First-principles data

SeTe (space group C2/m), +1% biaxial strain in the (001) plane | r2SCAN+D3(BJ) | largest Te–ligand distance in the first coordination shell 3.011 Å | lattice strain Δd/d$_0$ of the (001) planes -1.664 %